Simulation summary

Al<sub>2</sub>PSb (Pmc2<sub>1</sub>, #26) by HSE06 → unit-cell volume 196.4 Å³, number of formula units Z 2
H-lanthanum borate by r²SCAN → unit-cell volume (Z = 2) 128.6 Å³